Computed values

## TiMoS2Te2 in P-6m2, Sc substituting for Mo, 1 in 4
r²SCAN+rVV10 results
density of states within about 0.4 eV of the Fermi level: 0.616 states/eV per atom

## SbTe2 in P-3m1
r²SCAN+rVV10 results
density: 6.56 g/cm³
energy above competing phases: 64 meV/atom
cohesive energy: 2.64 eV/atom
states at Fermi level: 0.68 per eV per atom

## AgAsS in Pnma, n-type carriers
r²SCAN + spin-orbit coupling results
remark: The undoped crystal's own electrons and holes change the coefficient by 10 μV/K or more up to 10¹⁹ per cm³ at 300 K, up to 10¹⁹ at 600 K and up to 10²⁰ at 900 K, and the second set's often at heavier doping and lower temperature too. Those values hang on the gap, and on giving electrons and holes the same relaxation time. r2SCAN usually makes a gap too narrow. HSE06 gives these bands a gap of 0.60 eV
Seebeck coefficient at 600 K (doping 1e+18 per cm³): -72 μV/K
Seebeck coefficient at 600 K (doping 1e+19 per cm³): -151 μV/K
Seebeck coefficient at 600 K (doping 1e+20 per cm³): -188 μV/K
Seebeck coefficient at 600 K (doping 1e+21 per cm³): -61 μV/K

## C12H14N6O in Cc
r²SCAN+rVV10 shifted to the HSE06 gap results
refractive index at 589 nm (along b): 1.70
refractive index at 589 nm (at 11° from a): 1.71
refractive index at 589 nm (at 24° from c): 1.72

## Cmcm YGe3(010) on F-43m BeSe(110)
r²SCAN+rVV10 results
shortest distance across: 2.77 Å
interface dipole: -1.11 eV

## MgPdAl in Imma
r2SCAN results
volume: 16.5 Å³ per atom

## AgTe2Se4 in P-1
r²SCAN+rVV10 results
elastic constant (C24): 6.0 GPa
elastic constant (C25): -4.7 GPa
elastic constant (C26): 0.9 GPa
elastic constant (C34): 7.8 GPa
elastic constant (C35): -11.6 GPa
elastic constant (C36): 2.1 GPa

## La4Ru2Pt in Cc
r2SCAN results
plasma frequency: 1.49 eV
rms Fermi velocity: 1.97 ×10⁵ m/s
resistivity times mean free path: 47.1 ×10⁻¹⁶ Ω m²
lowest plasma frequency: 1.39 eV
highest plasma frequency: 1.61 eV
resistivity times mean free path along best axis: 40.9 ×10⁻¹⁶ Ω m²

## CoRuAs4 in P2/m, double counting: fixed, bands: pbesol, kelvin: 600
PBEsol+DMFT at 600 K with a fixed double counting, paramagnetic results
paramagnet's gap by DMFT: 0.0 eV
mass enhancement by DMFT: 1.24
electronic heat capacity coefficient γ by DMFT, per formula unit: 3.2 mJ/(mol K²)
paramagnet's largest lasting local moment along one axis by DMFT: 0.16 μB
largest instantaneous local moment along one axis by DMFT: 1.43 μB

## Sr2Cu3AuAl4 in P-4m2
r2SCAN results
plasma frequency: 5.17 eV
rms Fermi velocity: 6.77 ×10⁵ m/s
resistivity times mean free path: 12.9 ×10⁻¹⁶ Ω m²
lowest plasma frequency: 3.91 eV
highest plasma frequency: 5.70 eV
resistivity times mean free path along best axis: 10.3 ×10⁻¹⁶ Ω m²

## LaPdIn2Si in Imm2
HSE06 results
lowest optical phonon at the zone centre (negative if imaginary): 38.89 cm⁻¹

## ScMnCu4Al2 in P4/mmm
r2SCAN results
colour CIELAB (L*): 75
colour CIELAB (a*): 6
colour CIELAB (b*): 9
colour CIELAB (C*): 11

## interface between amorphous Zr0.8Mg0.2O1.8 and 4H-SiC
r²SCAN with hybrid band edges results
remark: a learned potential made the glass
hole barrier: 2.194 eV

## NiRhCuSn in F-43m
r2SCAN results
interband ε2 (3 eV): 8.6
interband ε2 (5 eV): 6.9

## glassy SrTiO (atomic ratio Sr:Ti:O = 20:20:60), point defect Ga_{Ti}, mean of the individual site values
HSE06 results
remark: this method failed its lab check; a learned potential made the glass; the carrier often lies away from the defect
transition level above valence band (-1/-2): 4.19 eV
transition level below conduction band (-1/-2): 0.62 eV
transition level above valence band (-2/-3): 4.60 eV
transition level below conduction band (-2/-3): 0.21 eV

## NdBi2O4Cl in P4/mmm, (001) surface, ending in half a plane of Cl over Bi
r2SCAN results
surface energy: 0.38 J/m²